DFT results

Q: What does r2SCAN+SOC give for FeAl [Pm-3m] (remark: other calculations of this phase find no net moment)?
A: The total magnetic moment is 0.80 μB per formula unit.